Calculated properties

Calculations on amorphous Sb34Ge28Se38 with r2SCAN with HSE06's shift (remark: a learned potential made the glass) yield a n(1550 nm) of 4.463.